Computed values

formula & experiment & functional & minimum T with no imaginary phonon modes (SCPH + r²SCAN-corrected MLIP) [K] & static ω of the softest cell-doubling phonon (T = 300 K, SCPH, r²SCAN-corrected ML potential) [cm-1] & static ω(Γ) of the lowest optical branch at T = 300 K (SCPH, ML potential corrected to r2SCAN) [cm-1] & static frequency of the softest zone-centre optic mode, when that mode is polar, from SCPH at 300 K using an r²SCAN-corrected interatomic potential [cm-1] & lowest static phonon frequency in the supercell at 300 K (SCPH, r2SCAN-corrected potential) [cm-1] & vibrational entropy at 300 K from SCPH with an r2SCAN-corrected machine-learning potential [J/(mol K)] \\
\hline
cubic sodium bismuthide (Na3Bi) & Na3Bi (P63/mmc): standard entropy = 160 J/(mol K) (298 K) & self-consistent phonons (a learned potential corrected by r²SCAN+rVV10, on DFT's structure as the potential relaxed it when warm) & 0.0 & 29 & 81 & 81 & 23 & 175.6 \\